{"formula": "FeIr₂ intermetallic", "sg": "Fmmm", "xc": "GAM", "volume [Å³ per atom]": 14}
{"formula": "cesium tin antimonide Cs₂SnSb₂", "sg": "Ibam", "xc": "r²SCAN+rVV10", "formation energy [eV per atom]": -0.5}
{"formula": "thallium vanadium chloride Tl₃VCl₇", "sg": "Cm", "xc": "r²SCAN + spin-orbit coupling", "orbital moments (spins along [1 0 0.83], V) [μB]": -0.036, "orbital moments (spins along b, V) [μB]": -0.033}
{"formula": "Rb₃As (trirubidium arsenide)", "sg": "P6₃/mmc", "xc": "r²SCAN + spin-orbit coupling", "remark": "The undoped crystal's own electrons and holes change the coefficient by 10 μV/K or more up to 10¹⁹ per cm³ at 300 K, up to 10²⁰ at 600 K and up to 10²¹ at 900 K, and the second set's often at heavier doping and lower temperature too. Those values, of which some even have their sign reversed, hang on the gap, and on giving electrons and holes the same relaxation time. r2SCAN usually makes a gap too narrow. HSE06 gives these bands a gap of 0.39 eV", "undoped Seebeck coefficient (300 K) [μV/K]": -253, "undoped Seebeck coefficient (600 K) [μV/K]": -146, "undoped Seebeck coefficient (900 K) [μV/K]": -127}
{"formula": "CaCoIn intermetallic", "sg": "Pnma", "case": "0.5 GPa", "xc": "r2SCAN", "lattice constant a [Å]": 7.191, "lattice constant b [Å]": 4.290, "lattice constant c [Å]": 7.973, "density [g/cm³]": 5.775, "mean distance to the nearest neighbour [Å]": 2.770, "shortest distance from Ca to its first shell of neighbours [Å]": 3.006}
{"formula": "potassium lithium protactinium sulfide KLiPa₂S₅", "sg": "I4/mcm", "xc": "HSE06", "theoretical band gap [eV]": 0.8}
{"formula": "bilayer MnAs₂Te₄", "xc": "r²SCAN+rVV10", "normal stiffness [GPa/nm]": 31.3, "shear stiffness [GPa/nm]": 14.7, "gap between the layers' outermost nuclei [Å]": 3.159}
{"formula": "NiAsO₄", "sg": "I4₁md", "xc": "HSE06", "sizes of the largest moments within atomic spheres (Ni) [μB]": 1.08}
{"formula": "Sc2ZrCo2", "sg": "C2/c", "xc": "r2SCAN", "resistivity times mean free path along worst axis [×10⁻¹⁶ Ω m²]": 25.0}
{"formula": "CoPSe (cobalt phosphoselenide)", "sg": "P2₁/c", "case": "(100) facet, t_film = 11.1 Å", "xc": "r2SCAN", "mean distance to the nearest neighbour [Å]": 2.229, "distance between the film's outermost nuclei [Å]": 9.394, "shortest distance between two atoms [Å]": 2.126}
{"formula": "scandium copper silicide Sc₃Cu₄Si₄", "sg": "Immm", "xc": "r2SCAN", "interband ε2 (3 eV)": 12, "interband ε2 (5 eV)": 9.8}
{"formula": "Au(111)/Ba₂ZnSb₂(010) stack", "xc": "r²SCAN+rVV10", "remark": "this method failed a lab check: work of separation", "work of separation [J/m²]": 1.24}
{"formula": "AgCrF6", "sg": "P-1", "xc": "r²SCAN+U", "site moments (Ag) [μB]": -0.57, "site moments (Cr) [μB]": 1.57}
{"formula": "Au₄CuGa intermetallic", "sg": "Cmmm", "case": "(010) facet, t_film = 5.4 Å", "xc": "vdW-DF3-opt2", "work function [eV]": 5.0}
{"formula": "SrPd(SeO3)2", "sg": "C2/c", "xc": "r2SCAN", "shear modulus [GPa]": 18.4, "Young's modulus [GPa]": 49.0, "Poisson ratio": 0.33, "density [g/cm³]": 4.68, "hydrostatic bulk modulus [GPa]": 45.2, "universal anisotropy index": 3.5}
{"formula": "barium scandium niobium oxide Ba₄ScNb₃O₁₂", "sg": "Im-3m", "xc": "r2SCAN", "field gradient Vzz (Ba) [×10²¹ V/m²]": -0.94, "field gradient's asymmetry (Ba)": 0.00, "quadrupole coupling size (Ba) [MHz]": 5.35, "highest NQR line (Ba) [MHz]": 2.67, "field gradient Vzz (Sc) [×10²¹ V/m²]": 0.00, "field gradient Vzz (Nb) [×10²¹ V/m²]": -8.01}
{"formula": "Al₂CS", "sg": "I-42d", "case": "(101) facet, a half layer of S termination above Al, from the bulk band edges", "xc": "HSE06", "surface ionization energy [eV]": 6.5}
{"formula": "copper magnesium oxide Cu₂MgO₄", "sg": "I4₁/a", "case": "point defect V_Mg⁰, μ_Mg at the Mg-rich limit", "xc": "r2SCAN", "formation energy [eV]": 9.6}
{"formula": "In4GeSb2Te", "sg": "I-42m", "xc": "r²SCAN+rVV10", "mean phonon frequency [cm-1]": 120, "Debye temperature of the mean phonon frequency [K]": 230, "widest phonon gap [cm-1]": 30, "zero point energy [meV/atom]": 22.3, "isochoric specific heat at 298 K [J/(g K)]": 0.213}
{"formula": "TaNbP2", "sg": "Pmm2", "case": "+1.5% biaxial strain in the (010) plane", "xc": "r2SCAN", "density of states within about 0.2 eV of the Fermi level [states/eV per atom]": 0.104, "energy relative to the unstrained cell [meV/atom]": 7.538, "mean in-plane stress, positive in tension [GPa]": 4.985}
{"formula": "YIn3S6", "sg": "P21/m", "case": "electrons", "xc": "HSE06 + spin-orbit coupling", "Seebeck coefficient at 900 K (doping 1e+18 per cm³) [μV/K]": -496, "Seebeck coefficient at 900 K (doping 1e+19 per cm³) [μV/K]": -305, "Seebeck coefficient at 900 K (doping 1e+20 per cm³) [μV/K]": -154, "Seebeck coefficient at 900 K (doping 1e+21 per cm³) [μV/K]": -66}
{"formula": "Ag2SnSe2S", "sg": "Cmc21", "case": "S on Se's site, in the growth that favours it most", "xc": "r²SCAN+rVV10 with HSE06 band edges", "formation energy with Fermi level at valence band top (charge 0) [eV]": 0.07, "formation energy with Fermi level at valence band top (charge -1) [eV]": 1.49}
{"formula": "quartz-type boron arsenate", "case": "(10-12) facet, O termination above O and BAsO₄", "xc": "r2SCAN", "filled surface states above valence top [eV]": 2.08, "empty surface states below conduction bottom [eV]": 0.33, "tensile surface stress averaged over directions [N/m]": 0.1}
{"formula": "VPdCoNi intermetallic", "sg": "Pmmm", "xc": "HSE06", "theoretical band gap [eV]": 0.0}
{"formula": "silver niobium sulfide Ag₃NbS₄", "sg": "P-43m", "case": "point defect Cl_S", "xc": "HSE06", "transition level above valence band (+1/0) [eV]": 1.33, "transition level below conduction band (+1/0) [eV]": 1.23, "transition level above valence band (0/-1) [eV]": 1.83, "transition level below conduction band (0/-1) [eV]": 0.73}
{"formula": "indium bismuth oxide InBiO₂", "sg": "P6₃/mmc", "case": "biaxially strained by -3.6% in the (11-20) plane", "xc": "BEEF-vdW", "lowest optical phonon at the zone centre (negative if imaginary) [cm⁻¹]": 27.86}
{"formula": "barium manganese zirconium oxide Ba₈MnZr₇O₂₄", "sg": "Pm-3m", "xc": "r²SCAN0", "volume [Å³ per atom]": 14}
{"formula": "Sc₄SnSiC₂", "sg": "P-6m2", "xc": "r2SCAN", "electrons per atom (filled shells, C 2p)": 3.5, "band centre from the Fermi level (filled shells, C 2p) [eV]": -1.98}
{"formula": "Ti₂Pt₉Zn intermetallic", "sg": "P4/mmm", "xc": "r2SCAN", "theoretical band gap with spin-orbit coupling [eV]": 0.00}
{"formula": "NbZn₄ intermetallic", "sg": "Imma", "xc": "r2SCAN", "states at the Fermi level [per eV per atom]": 0.40}
{"formula": "C₆H₅F₄NO₃S", "sg": "P2₁/c", "xc": "r²SCAN+rVV10", "theoretical least direct gap [eV]": 3.36}
{"formula": "cadmium zinc selenide CdZnSe₂", "sg": "I-42d", "case": "holes", "xc": "r²SCAN + spin-orbit coupling", "highest power factor over relaxation time (300 K) [×10¹⁰ W/(m K² s)]": 6.7, "highest power factor over relaxation time (600 K) [×10¹⁰ W/(m K² s)]": 26, "highest power factor over relaxation time (900 K) [×10¹⁰ W/(m K² s)]": 51}